r2SCAN+rVV10 gives triclinic C28H26CuN4O10 in P-1 an energy above hull of 201 meV/atom, a cohesive energy of 5.08 eV/atom and a density of 1.60 g/cm³.
r²SCAN gives tetragonal BaCuAgSn2 in I-4m2 an absorption of a small sphere in water (400 to 700 nm) of 18 μm²/μm³ and an absorption of a small sphere in water (700 to 1350 nm) of 10 μm²/μm³.
r²SCAN predicts that the Cl_O-Mg_Ga associate in monoclinic gallium oxide has a lowest energy found relative to the nearest pair (charge 0, 3.53 Å apart) of 0.27 eV, a lowest energy found relative to the nearest pair (charge 0, 3.65 Å apart) of 0.30 eV and a lowest energy found relative to the nearest pair (charge 0, 4.4 Å apart) of 0.36 eV.
r²SCAN predicts that orthorhombic cesium osmiamate in Pnma has a bulk over shear modulus of 3.66, a longitudinal sound speed of 2.15 km/s, a transverse sound speed of 0.96 km/s, a mean sound speed of 1.08 km/s, a Debye temperature of 118 K and a minimum lattice thermal conductivity of 0.30 W/(m K).